Calculated properties

compound  symmetry  functional  result
ZnAuSrSi2  F222, no. 22  OFR2  volume of the conventional unit cell 378.8 Å³; number of formula units Z 4
MoReS4  Pm  r2SCAN+D3(BJ)-ATM  cell volume V 217.8 Å³; number of formula units Z 2; volume per atom 18.15 Å³
NbO  P63/mmc, no. 194  DFT (PBE)  unit-cell volume (Z = 2) 43.96 Å³
BiP5  R3, no. 146  DFT (r2SCAN)  unit cell volume (hexagonal axes, 36 atoms) 919.4 Å³
In3P2As  Pmm2, no. 25  PET-OMat-S (machine-learned potential)  conventional cell volume 329.7 Å³; number of formula units Z 2
PtGa  P213  PET-MAD-S 1.6 (machine-learned potential)  unit cell volume (8 atoms) 119.4 Å³
PbGd2At2  P-3m1, no. 164  r2SCAN+rVV10  cell volume 189.2 Å³; number of atoms in the cell 5
ordered PbSi1.5Ge2.5  R3m, no. 160  DFT (PBEsol)  unit-cell volume (hexagonal axes, 30 atoms) 750.3 Å³
Ga4BaSe7  Pc, no. 7  DFT (PBEsol)  conventional cell volume (Z = 2) 621.4 Å³
In3CoHf5  P63/mcm, no. 193  DFT (r2SCAN)  volume of the conventional unit cell (Z = 2) 371.9 Å³
TiZnCu2S4  I-42m, no. 121  DFT (r2SCAN)  volume of the conventional unit cell (16 atoms) 301.3 Å³
MoN2  P-6m2, no. 187  vdW-DF-cx  cell volume 28.35 Å³; number of formula units Z 1; volume per atom 9.450 Å³